First-principles data

- LaPdAg (space group Pmma): DFT (r2SCAN) unscreened Drude plasma frequency ħω_p 3.94 eV, lowest unscreened intraband plasma energy over electric-field directions 3.41 eV, lowest bulk plasmon energy 10.48 eV, solar absorptance of an opaque sample 44 %, visible light transmission (VLT) through a 10 nm film 34 %, hyperbolic window width 0.00 eV
- Y₃Rh₂Pd (space group P4/mmm): DFT (r2SCAN) unscreened Drude plasma frequency ħω_p 4.86 eV, lowest unscreened intraband plasma energy over electric-field directions 4.43 eV, lowest bulk plasmon energy 11.26 eV, localised surface plasmon Q factor (−ε_1/ε_2) for 633 nm light 0.57, solar absorptance of an opaque sample 39 %, visible light transmission (VLT) through a 10 nm film 46 %
- ZrPd₇ (space group I4/mmm): DFT (r2SCAN) unscreened Drude plasma frequency ħω_p 4.31 eV, lowest unscreened intraband plasma energy over electric-field directions 3.66 eV, lowest bulk plasmon energy 8.62 eV, localised surface plasmon Q factor (−ε_1/ε_2) for 633 nm light 0.13, solar absorptance of an opaque sample 37 %, visible light transmission (VLT) through a 10 nm film 16 %
- ZrNb₂Tc₃ (space group P4/mmm): DFT (r2SCAN) unscreened Drude plasma frequency ħω_p 5.89 eV, lowest unscreened intraband plasma energy over electric-field directions 5.61 eV, lowest bulk plasmon energy 11.63 eV, solar absorptance of an opaque sample 40 %, visible light transmission (VLT) through a 10 nm film 10 %, hyperbolic window width 0.00 eV
- Sc₆GeTe₅ (space group C2/m): DFT (r2SCAN) unscreened Drude plasma frequency ħω_p 2.98 eV, lowest unscreened intraband plasma energy over electric-field directions 2.79 eV, lowest bulk plasmon energy 16.69 eV, solar absorptance of an opaque sample 62 %, visible light transmission (VLT) through a 10 nm film 48 %, hyperbolic window width 0.00 eV
- Ba₄AgZn₃ (space group Pmm2): DFT (r2SCAN) unscreened Drude plasma frequency ħω_p 2.67 eV, lowest unscreened intraband plasma energy over electric-field directions 1.79 eV, lowest bulk plasmon energy 7.83 eV, localised surface plasmon Q factor (−ε_1/ε_2) for 633 nm light 0.68, solar absorptance of an opaque sample 40 %, visible light transmission (VLT) through a 10 nm film 43 %
- Ti₂CoCu (space group Fm3̄m): DFT (r2SCAN) unscreened Drude plasma frequency ħω_p 4.00 eV, lowest bulk plasmon energy 7.76 eV, solar absorptance of an opaque sample 46 %, visible light transmission (VLT) through a 10 nm film 29 %, mean imaginary part of the interband dielectric function from 800 to 2500 nm 35
- LiSrPd (space group P4/nmm): DFT (r2SCAN) unscreened Drude plasma frequency ħω_p 3.86 eV, lowest bulk plasmon energy 7.07 eV, localised surface plasmon Q factor (−ε_1/ε_2) for 633 nm light 0.29, solar absorptance of an opaque sample 46 %, visible light transmission (VLT) through a 10 nm film 40 %, hyperbolic window width 0.00 eV
- BaAu₄Sn (space group Cmcm): DFT (r2SCAN) unscreened Drude plasma frequency ħω_p 4.37 eV, lowest unscreened intraband plasma energy over electric-field directions 3.59 eV, lowest bulk plasmon energy 10.34 eV, localised surface plasmon Q factor (−ε_1/ε_2) for 633 nm light 0.50, solar absorptance of an opaque sample 37 %, visible light transmission (VLT) through a 10 nm film 32 %
- Y₃IrAl₃Ge₂ (space group P6̄2m): DFT (r2SCAN) unscreened Drude plasma frequency ħω_p 2.81 eV, lowest unscreened intraband plasma energy over electric-field directions 2.59 eV, lowest bulk plasmon energy 15.55 eV, solar absorptance of an opaque sample 53 %, visible light transmission (VLT) through a 10 nm film 22 %, hyperbolic window width 0.00 eV
- CaNi₄P₂ (space group P4₂/mnm): DFT (r2SCAN) unscreened Drude plasma frequency ħω_p 3.34 eV, lowest unscreened intraband plasma energy over electric-field directions 3.07 eV, lowest bulk plasmon energy 17.57 eV, localised surface plasmon Q factor (−ε_1/ε_2) for 633 nm light 0.30, solar absorptance of an opaque sample 41 %, visible light transmission (VLT) through a 10 nm film 33 %
- CaTcIrSi₂ (space group I4̄m2): DFT (r2SCAN) unscreened Drude plasma frequency ħω_p 2.63 eV, lowest unscreened intraband plasma energy over electric-field directions 1.41 eV, lowest bulk plasmon energy 19.64 eV, solar absorptance of an opaque sample 50 %, visible light transmission (VLT) through a 10 nm film 31 %, hyperbolic window width 0.00 eV